According to MS0, CuNi3 (space group Fmmm) has a cell volume per atom of 10.6 Å³/atom.